Computed values

VTa3 in P4/mmm by PBEsol+DMFT => electronic heat capacity coefficient γ 18.464 mJ/(mol K²)
CoPt$_3$Ni$_3$ in Imm2 by PBEsol+DMFT => electronic heat capacity coefficient γ 101.29 mJ/(mol K²)